Computed values

With DFT-PBEsol, we obtain for Fe$_{6}$PtNi$_{2}$ (P$\bar{3}$m1) a cell volume (Z = 1) of 106.0 Å³ and a volume per atom of 11.78 Å³.
Calculations on CuAuS (Cmcm) with DFT-r2SCAN yield a conventional cell volume (12 atoms) of 247.1 Å³.